DFT results

Task: estimate the r²SCAN+rVV10 result for Al(111) on HfO2(001) (tetragonal zirconia structure) (remark: this method failed its lab check).
Answer: work of separation 1.29 J/m^2, adhesion work (no more than twice the surface energy of the metal) 1.29 J/m^2 and contact angle 76 degrees

Q: What does r²SCAN+U give for Na2Ni3O5 (space group No. 2)?
A: The formation energy per atom is -1.32 eV/atom.

Q: What does r2SCAN meta-GGA give for TiPd3Al(110) surface (space group No. 63) (outermost layer Pd, subsurface Al)?
A: The change in distance of the outermost Pd atoms from the slab midplane on relaxation is -0.17 Å.

Q: What does r²SCAN+rVV10 give for Rb4Ac3BiS8 (space group No. 166)?
A: The calculated band gap with SOC is 2.52 eV.

Task: estimate the the study of adsorption in HSE06+D4 (starting from r²SCAN's structures) result for T2-MgAl2C2(0001) surface.
Answer: energy of adsorption of CO from the D4-corrected HSE06 hybrid functional -1.13 eV

Task: estimate the r2SCAN meta-GGA result for β-B2O3 (space group Cmc21) (at 600 K).
Answer: phonon frequency below which 50% of the heat is carried 190 cm-1 and phonon frequency below which 90% of the heat is carried 481 cm-1

Task: estimate the r²SCAN+D3(BJ)-ATM result for Sn3GeS2Se6 (space group No. 156) (under uniaxial strain of -2.4% in the [1-100] direction).
Answer: energy relative to the unstrained structure 4.968 meV atom⁻¹ and uniaxial normal stress (compression negative) -2.683 GPa

Q: What does r²SCAN+rVV10 give for Y2Se3 (space group No. 70)?
A: The rms displacement of Y along the a axis at 298 K is 0.096 Å, the Y rms displacement from equilibrium along b, ⟨u_b²⟩^(1/2), at 298 K is 0.092 Å, the root mean square atomic displacement (Y, ∥ c, 298 K) is 0.090 Å, the rms displacement of Se along the a axis at 298 K is 0.096 Å, the Se rms displacement from equilibrium along b, ⟨u_b²⟩^(1/2), at 298 K is 0.093 Å and the root mean square atomic displacement (Se, ∥ c, 298 K) is 0.095 Å.